[PBEsol] monoclinic HfTaTi4 [C2/m, monoclinic]: volume of the unit cell = 210.9 Å³, number of atoms in the cell = 12, volume per atom = 17.57 Å³